{"formula": "TaNi4P2(001)", "sg": "P4_2/mnm", "case": "3.5 Å film", "xc": "PBEsol+DMFT", "electronic specific heat coefficient [mJ/(mol K²)]": 22.239}
{"formula": "Sr3AlN3", "sg": "P6_3/m", "xc": "DFT (r2SCAN)", "C_V,m at 50 K [J/(mol K)]": 32.9, "C_V,m at 100 K [J/(mol K)]": 76.3, "C_V,m at 200 K [J/(mol K)]": 123.2, "C_V,m at 298 K [J/(mol K)]": 144.2, "C_V,m at 600 K [J/(mol K)]": 165.2, "C_V,m at 1000 K [J/(mol K)]": 170.8}
{"formula": "Sc2TaC2", "sg": "P-3m1", "xc": "a learned potential, harmonic, on a structure that the potential relaxed and DFT didn't", "first phononic band gap edge ratio from a machine-learned interatomic potential (upper/lower, 1 when there is no gap)": 1.63, "MLIP zero-point energy E_ZPE [meV/atom]": 68.7, "vibrational entropy at 298 K from a machine-learning potential [J/(mol K)]": 90.5}
{"formula": "HfPt2Zn3", "sg": "P6/mmm", "xc": "DFT (r2SCAN)", "convex hull distance ΔE_hull [meV/atom]": 69, "cohesive energy [eV/atom]": 4.34, "Fermi-level density of states [per eV per atom]": 0.56, "Sommerfeld parameter γ from the bare DOS at E_F [mJ/(mol K²)]": 7.98, "density [g/cm^3]": 13.35, "DFT+SOC formation energy [eV/atom]": -0.638}
{"formula": "V4SiC2", "sg": "Cmcm", "xc": "r²SCAN, quasi-harmonic to first order, at constant pressure, with the electrons' part, if any", "r2SCAN-calculated heat capacity Cp at 300 K [J/(mol K)]": 135.1}
{"formula": "Mg5Au4Zn4", "sg": "I4/m", "xc": "DFT (r2SCAN)", "convex hull distance ΔE_hull [meV/atom]": 31, "cohesive energy [eV/atom]": 2.56, "Fermi-level density of states [per eV per atom]": 0.26, "Sommerfeld parameter γ from the bare DOS at E_F [mJ/(mol K²)]": 8.1, "density [g/cm^3]": 8.38, "DFT+SOC formation energy [eV/atom]": -0.407}
{"formula": "Cs2NaOs3O12", "sg": "R-3m", "xc": "DFT (r2SCAN)", "convex hull distance ΔE_hull [meV/atom]": 29, "cohesive energy [eV/atom]": 4.73, "Fermi-level density of states [per eV per atom]": 0.10, "Sommerfeld parameter γ from the bare DOS at E_F [mJ/(mol K²)]": 4.3, "density [g/cm^3]": 6.03, "DFT+SOC formation energy [eV/atom]": -1.353}
{"formula": "V6Pb2O", "sg": "P-3m1", "case": "on the lattice of Ti6Pb2O", "xc": "PBEsol+DMFT", "electronic specific heat coefficient [mJ/(mol K²)]": 28.863}